Compound	Symmetry	Theory	Result
In2ICl	Amm2	r²SCAN	unit cell volume 273.9 Å³; number of formula units Z 2
rocksalt sodium fluoride	Fm-3m	GGA-PBEsol	unit cell volume 100.2 Å³; number of formula units Z 4
Y-Mg compound Y9Mg17	Cmmm	r²SCAN	unit cell volume (52 atoms) 1337 Å³
barium ruthenium oxide Ba4Ru3O10	Cmce	LDA	unit cell volume 943.2 Å³; number of formula units Z 4; volume per atom 13.87 Å³
Ag4MgCd8In3Se15I	Pm	r²SCAN	unit cell volume (Z = 1) 922.2 Å³
Ni-Cu-Au compound NiCu2Au	I4/mmm	r²SCAN	unit cell volume 101.6 Å³; number of atoms in the cell 8
La3SnP4	Pm-3m	r²SCAN	unit cell volume 215.4 Å³; number of formula units Z 1; volume per atom 26.92 Å³
potassium vanadium oxide KVO2	I-42d	r²SCAN	unit cell volume (16 atoms) 248.2 Å³
BaCdBiF	P4/nmm	GGA-PBEsol	unit cell volume 206.8 Å³; number of atoms in the cell 8; volume per atom 25.84 Å³
Co-In-Sn compound Co3InSn2	P4mm	r2SCAN+rVV10	unit cell volume 101.5 Å³; number of atoms in the cell 6; volume per atom 16.92 Å³
Hf-Mn-Rh compound HfMnRh2	Fm-3m	r²SCAN	unit cell volume 250.1 Å³; number of formula units Z 4
molybdenum iron gallium nitride MoFe2GaN	P4/mmm	SevenNet-l3i5 (machine-learned potential)	unit cell volume 57.14 Å³; number of atoms in the cell 5; volume per atom 11.43 Å³
PbSnTeSe	P4/mmm	GGA-PBEsol	unit cell volume 120.5 Å³; number of atoms in the cell 4; volume per atom 30.12 Å³
iron cobalt nickel boride Fe2CoNiB4	Pm	PET-OMat-S (machine-learned potential)	unit cell volume 63.09 Å³; number of formula units Z 1
Ir-Zn-Al compound Ir32ZnAl31	R3m	r²SCAN	unit cell volume (hexagonal axes) 2592 Å³; number of formula units Z 3
CsBTeS	Immm	r2SCAN+rVV10	unit cell volume (16 atoms) 560.6 Å³; volume per atom 35.04 Å³